Calculated properties

Calculations on Ca1 Ni2 Si1 [#194] with phonons alone in r2SCAN, at 300 K yield a r2SCAN electron mean free path at 300 K of 9.1 nm.
Calculations on YPd [Cmcm] with phonons alone in r2SCAN, at 300 K yield a r2SCAN electron mean free path at 300 K of 8.6 nm.